| Crystal | Functional | Remark | Result |
|---|---|---|---|
| Immm RbO(001) on Pbam PbZrO3(001) | r2SCAN+rVV10 | - | work of separation (WoS) 0.21 J m⁻²; shortest interatomic distance across the interface 3.13 Å; interface dipole -0.56 eV |
| Pm-3m HoTl(111) on P-3c1 Mg4Ta2O9(0001) | r2SCAN+rVV10 | this method failed a lab check: work of separation | work of separation (WoS) 2.32 J m⁻² |
| TiO2(110) (P42/mnm) with a NaI(110) (Fm-3m) overlayer, lattice match 2 | r2SCAN+rVV10 | - | work of separation (WoS) 0.694 J m⁻²; shortest interatomic distance across the interface 2.20 Å; interface dipole -0.730 eV |
| BaSnO3(110) (Pm-3m) with an YN(100) (Fm-3m) overlayer | r2SCAN+rVV10 | - | work of separation (WoS) 1.27 J m⁻²; shortest interatomic distance across the interface 2.13 Å; interface dipole -1.03 eV |
| Sr2Ta2O7(010) (Cmcm) with a MgSiAs2(101) (I-42d) overlayer | r2SCAN+rVV10 | - | work of separation (WoS) 0.85 J m⁻²; shortest interatomic distance across the interface 1.98 Å; interface dipole 0.70 eV |
| SiC(110) (F-43m) with a ScPd3(100) (Pm-3m) overlayer | r2SCAN+rVV10 | this method failed a lab check: work of separation | work of separation (WoS) 3.09 J m⁻² |
| Cu2O(111) (Pn-3m) with a TiSe2(0001) (P-3m1) overlayer | r2SCAN+rVV10 | this method failed a lab check: work of separation | work of separation (WoS) 0.73 J m⁻² |
| Pm-3m RuAl(110) on Fd-3m ZnGa2O4(110) | r2SCAN+rVV10 | this method failed a lab check: work of separation | work of separation (WoS) 1.75 J m⁻² |
| TiO2(101) (P42/mnm) with an AlInN2(110) (Pmc21) [wurtzite (10-10)] overlayer | r2SCAN+rVV10 | - | work of separation (WoS) 1.16 J m⁻²; shortest interatomic distance across the interface 1.76 Å; interface dipole 0.0699 eV |
| TiO2(112) (I41/amd) with a Sb2Se3(100) (Pnma) overlayer | r2SCAN+rVV10 | - | work of separation (WoS) 0.250 J m⁻²; shortest interatomic distance across the interface 2.78 Å; interface dipole -0.599 eV |
| Si(100) (Fd-3m) with a MgS(100) (Fm-3m) overlayer, lattice match 3 | r2SCAN+rVV10 | - | work of separation (WoS) 0.973 J m⁻²; shortest interatomic distance across the interface 2.42 Å; interface dipole -2.10 eV |
| P-43m Cu3TaTe4(110) on Pn-3m Cu2O(110) | r2SCAN+rVV10 | - | work of separation (WoS) 0.868 J m⁻²; shortest interatomic distance across the interface 1.98 Å |